Calculated properties

## Ge3 Mo1 Y1 in P6₃/mmc
r²SCAN results
convex hull distance ΔE_hull: 135 meV per atom
cohesion energy: 4.64 eV/atom
electronic density of states at the Fermi level N(EF): 0.29 per eV per atom
γ_bare: 3.40 mJ/(mol K²)
crystallographic density Dx: 7.08 g/cc

## Gd5 In3 O1 in I4/mcm
r²SCAN results
phonon contribution to the entropy (T = 50 K): 70.2 J/(mol K)
phonon contribution to the entropy (T = 100 K): 172.8 J/(mol K)
phonon contribution to the entropy (T = 200 K): 306.9 J/(mol K)
phonon contribution to the entropy (T = 298 K): 390.6 J/(mol K)
phonon contribution to the entropy (T = 600 K): 544.5 J/(mol K)
phonon contribution to the entropy (T = 1000 K): 657.9 J/(mol K)

## Bi1 In2 Mn1 S6 in P-1
r²SCAN results
phonon contribution to the entropy (T = 50 K): 52 J/(mol K)
phonon contribution to the entropy (T = 100 K): 130 J/(mol K)
phonon contribution to the entropy (T = 200 K): 257 J/(mol K)
phonon contribution to the entropy (T = 298 K): 345 J/(mol K)
phonon contribution to the entropy (T = 600 K): 512 J/(mol K)
phonon contribution to the entropy (T = 1000 K): 638 J/(mol K)

## Au3 La3 Ni1 in Imm2
r²SCAN results
convex hull distance ΔE_hull: 33 meV per atom
cohesion energy: 4.57 eV/atom
electronic density of states at the Fermi level N(EF): 0.69 per eV per atom
γ_bare: 11.48 mJ/(mol K²)
crystallographic density Dx: 9.96 g/cc
energy of formation including the spin-orbit interaction: -0.776 eV/atom

## Mg1 Ru5 Sc6 in Immm
r²SCAN results
convex hull distance ΔE_hull: 11 meV per atom
cohesion energy: 5.30 eV/atom
electronic density of states at the Fermi level N(EF): 0.57 per eV per atom
γ_bare: 16.0 mJ/(mol K²)
crystallographic density Dx: 6.49 g/cc

## Y2MgAu3 in P-3m1
r²SCAN results
convex hull distance ΔE_hull: 25 meV per atom
cohesion energy: 4.21 eV/atom
electronic density of states at the Fermi level N(EF): 0.49 per eV per atom
γ_bare: 6.90 mJ/(mol K²)
crystallographic density Dx: 10.23 g/cc
energy of formation including the spin-orbit interaction: -0.860 eV/atom

## Li2Ag2TiS4 in I-42m
r²SCAN results
phonon contribution to the entropy (T = 50 K): 43.2 J/(mol K)
phonon contribution to the entropy (T = 100 K): 100.8 J/(mol K)
phonon contribution to the entropy (T = 200 K): 203.4 J/(mol K)
phonon contribution to the entropy (T = 298 K): 279.9 J/(mol K)
phonon contribution to the entropy (T = 600 K): 427.5 J/(mol K)
phonon contribution to the entropy (T = 1000 K): 540.9 J/(mol K)

## Ge2 Si2 Sr3 in C2/m
r²SCAN results
convex hull distance ΔE_hull: 40 meV per atom
cohesion energy: 3.76 eV/atom
electronic density of states at the Fermi level N(EF): 0.27 per eV per atom
γ_bare: 4.48 mJ/(mol K²)
crystallographic density Dx: 4.13 g/cc

## Ge1 O1 Ti3 in Cmcm, lattice fixed to that of Zr₃GeO
PBEsol+DMFT results
Sommerfeld coefficient γ: 11.845 mJ/(mol K²)

## C40 VSi2 in P6222
PBEsol+DMFT results
Sommerfeld coefficient γ: 6.906 mJ/(mol K²)
lab value: Sommerfeld coefficient 6.06 mJ/(mol K²) (low-temperature specific heat)

## FeCoSi in Pnma
PBEsol+DMFT results
Sommerfeld coefficient γ: 19.761 mJ/(mol K²)

## O6 Sb1 Sc1 Zn2 in R3
r²SCAN results
phonon contribution to the entropy (T = 50 K): 11 J/(mol K)
phonon contribution to the entropy (T = 100 K): 46 J/(mol K)
phonon contribution to the entropy (T = 200 K): 125 J/(mol K)
phonon contribution to the entropy (T = 298 K): 193 J/(mol K)
phonon contribution to the entropy (T = 600 K): 344 J/(mol K)
phonon contribution to the entropy (T = 1000 K): 465 J/(mol K)

## Pt8 Y3 Zn1 in R3m
r²SCAN results
convex hull distance ΔE_hull: 64 meV per atom
cohesion energy: 5.95 eV/atom
electronic density of states at the Fermi level N(EF): 0.48 per eV per atom
γ_bare: 13.7 mJ/(mol K²)
crystallographic density Dx: 14.33 g/cc
energy of formation including the spin-orbit interaction: -0.992 eV/atom

## KScH2As2O8 in C2/c
r²SCAN results
phonon contribution to the entropy (T = 50 K): 28 J/(mol K)
phonon contribution to the entropy (T = 100 K): 81 J/(mol K)
phonon contribution to the entropy (T = 200 K): 183 J/(mol K)
phonon contribution to the entropy (T = 298 K): 267 J/(mol K)
phonon contribution to the entropy (T = 600 K): 454 J/(mol K)
phonon contribution to the entropy (T = 1000 K): 612 J/(mol K)

## Rb3 Sb1 Se4 in Pnma
r²SCAN+rVV10, harmonic results
first phonon band gap edge ratio from r2SCAN (upper/lower, 1 when there is no gap): 1.67
zero-point energy EZP from r2SCAN phonons: 18.9 meV per atom
vibrational entropy S_vib at 298 K (r2SCAN): 386.4 J/(mol K)

## Al2 Co2 Cu3(11-20) surface in R3m, 5.2 Å thin film
PBEsol+DMFT results
Sommerfeld coefficient γ: 105.00 mJ/(mol K²)

## B4 La2 O9 in P-1
r²SCAN results
heat capacity at 50 K and constant volume: 26 J/(mol K)
heat capacity at 100 K and constant volume: 76 J/(mol K)
heat capacity at 200 K and constant volume: 158 J/(mol K)
heat capacity at 298 K and constant volume: 218 J/(mol K)
heat capacity at 600 K and constant volume: 312 J/(mol K)
heat capacity at 1000 K and constant volume: 348 J/(mol K)

## Ge1 Ni5 in C2/m
PBEsol+DMFT results
Sommerfeld coefficient γ: 32.814 mJ/(mol K²)

## Rh1 Ta1 V1 in P4mm
r²SCAN results
convex hull distance ΔE_hull: 67 meV per atom
cohesion energy: 6.38 eV/atom
electronic density of states at the Fermi level N(EF): 0.62 per eV per atom
γ_bare: 4.38 mJ/(mol K²)
crystallographic density Dx: 12.43 g/cc
energy of formation including the spin-orbit interaction: -0.356 eV/atom

## chalcopyrite CdSnP2 in I-42d
r²SCAN+rVV10 results
V(300 K): 25.37 Å³ per atom
theoretical density at a temperature of 300 K: 4.80 g/cc
bulk modulus K0 in the static approximation: 68 GPa
bulk modulus (0 K): 66 GPa
bulk modulus (300 K): 66 GPa
isobaric heat capacity at 300 K: 90.8 J/(mol K)
lab value: density 4.85 g/cm³ (chalcopyrite, 298 K, X-ray)

## Hf1 Rh2 Zn1 in Pmmm
PBEsol+DMFT results
Sommerfeld coefficient γ: 3.164 mJ/(mol K²)

## NbVSi4 in P2
r²SCAN results
convex hull distance ΔE_hull: 30 meV per atom
cohesion energy: 5.43 eV/atom
electronic density of states at the Fermi level N(EF): 0.44 per eV per atom
γ_bare: 6.18 mJ/(mol K²)
crystallographic density Dx: 5.21 g/cc

## NbIr3 in Pm-3m
PBEsol+DMFT results
Sommerfeld coefficient γ: 3.588 mJ/(mol K²)

## Ta2V3Mo4 in C2/m
r²SCAN results
convex hull distance ΔE_hull: 92 meV per atom
cohesion energy: 5.90 eV/atom
electronic density of states at the Fermi level N(EF): 0.87 per eV per atom
γ_bare: 18.45 mJ/(mol K²)
crystallographic density Dx: 10.81 g/cc
energy of formation including the spin-orbit interaction: -0.078 eV/atom

## Al2 Co1 in Fddd
PBEsol+DMFT results
Sommerfeld coefficient γ: 5.109 mJ/(mol K²)

## gamma-molybdenum monocarbide (MoC) in P-6m2
PBEsol+DMFT results
Sommerfeld coefficient γ: 1.028 mJ/(mol K²)
lab value: MoC (phase not stated): Sommerfeld coefficient 4.4 mJ/(mol K²) (nearly stoichiometric, composition closest to 1:1)

## V4W5 in C2/m
r²SCAN results
convex hull distance ΔE_hull: 0.0 meV per atom
cohesion energy: 6.59 eV/atom
electronic density of states at the Fermi level N(EF): 0.68 per eV per atom
γ_bare: 14.49 mJ/(mol K²)
crystallographic density Dx: 14.14 g/cc
energy of formation including the spin-orbit interaction: -0.077 eV/atom

## TaCo4Ga3 in I4/mmm, (100) surface, 6.1 Å film
PBEsol+DMFT results
Sommerfeld coefficient γ: 18.080 mJ/(mol K²)

## Ag3 F6 Zn1 in P2₁/c
r²SCAN results
heat capacity at 50 K and constant volume: 77 J/(mol K)
heat capacity at 100 K and constant volume: 147 J/(mol K)
heat capacity at 200 K and constant volume: 208 J/(mol K)
heat capacity at 298 K and constant volume: 228 J/(mol K)
heat capacity at 600 K and constant volume: 244 J/(mol K)
heat capacity at 1000 K and constant volume: 247 J/(mol K)

## D019 Fe₃Ga, ε_[0001] = -2%, uniaxial
PBEsol+DMFT results
Sommerfeld coefficient γ: 84.32 mJ/(mol K²)

## C3 N6 Sc2 in C2/m
GGA-PBEsol results
lowest q = 0 optical phonon frequency ν_opt (minus sign if imaginary): 157.4 cm⁻¹
one-third of the trace of the high-frequency dielectric tensor: 5.902
average linear thermal expansion coefficient at 300 K: 9.995 ppm/K
mean Gruneisen parameter ⟨γ⟩ (300 K): 1.325
Cp (300 K): 178.6 J/(mol K)
third-law entropy at 298.15 K: 160.5 J/(mol K)

## Mg7 Na5 Sr6 in P-3m1
PBEsol, quasi-harmonic to first order, at constant pressure, with the electrons' part, if any results
heat capacity at constant pressure at 300 K by PBEsol: 463 J/(mol K)